Simulation summary

Formula, Symmetry, Method, Remark, Result
Rb3Mg2F7, I4/mmm, DFT-PBE, -, cell volume 380.4 Å³; number of formula units Z 2
Ti4Ru, No. 87, MACE-MPA-0 (machine-learned potential), -, cell volume (Z = 2) 159.9 Å³
PZO, No. 38, PW91, -, cell volume (Z = 2) 149.8 Å³
SrAl4, No. 139, DFT-PBEsol, -, cell volume (10 atoms) 217.2 Å³
WRe3, No. 123, LAK, -, cell volume 61.42 Å³; number of formula units Z 1
In2Al4N5Sb, No. 156, rev-vdW-DF2, -, cell volume (12 atoms) 175.1 Å³
LiCO3, No. 167, DFT (r2SCAN), -, cell volume (hexagonal axes) 286.3 Å³; number of atoms in the cell 30
Be4Zn3CdS2Te6, No. 42, hybrid DFT (HSE06), -, cell volume 1528 Å³; number of atoms in the cell 64; volume per atom 23.87 Å³
Zr2MnRu5Si2, P4/mbm, DFT (r2SCAN), -, cell volume 301.8 Å³; number of formula units Z 2; volume per atom 15.09 Å³
CdZn4STe4, No. 82, MACE-MPA-0 (machine-learned potential), -, cell volume 577.1 Å³; number of formula units Z 2
CaSnI4, No. 12, r2SCAN+rVV10, -, cell volume (Z = 2) 489.8 Å³; volume per atom 40.82 Å³
potassium metasilicate, No. 14, DFT-PBE, it relaxed far from the starting structure, cell volume 1276 Å³; number of formula units Z 12
Ag12Sn2BiSb, No. 139, DFT (r2SCAN), -, cell volume (32 atoms) 619.0 Å³; volume per atom 19.34 Å³
Sc5O4N2, P-3m1, DFT (r2SCAN), -, cell volume (11 atoms) 123.8 Å³
SnGeSeTe, No. 160, DFT (LDA), -, cell volume (hexagonal axes) 306.6 Å³; number of atoms in the cell 12
Sr2Ru4Ge2AsP, No. 38, PET-OMAD-S (machine-learned potential), -, cell volume 365.4 Å³; number of formula units Z 2
KSc2F7, No. 65, PET-MAD-S 1.6 (machine-learned potential), -, cell volume 279.8 Å³; number of atoms in the cell 20
spinel cadmium aluminate, -, MACE-MPA-0+D3(BJ) (machine-learned potential), -, cell volume (56 atoms) 592.1 Å³; volume per atom 10.57 Å³
Tm4Y2S9, No. 2, DFT (r2SCAN), -, cell volume 371.1 Å³; number of formula units Z 1
manganese disilicide, No. 139, DFT (r2SCAN), -, cell volume 69.84 Å³; number of formula units Z 2
NaNCO, No. 160, DFT (r2SCAN), -, cell volume (hexagonal axes) 165.5 Å³; number of atoms in the cell 12
MgTe, F-43m, WC, -, cell volume 267.0 Å³; number of atoms in the cell 8
MgNi2Ga, No. 194, DFT-PBEsol, -, cell volume 109.3 Å³; number of formula units Z 2
face-centered cubic copper, -, DFT (r2SCAN), -, cell volume 45.88 Å³; number of atoms in the cell 4; volume per atom 11.47 Å³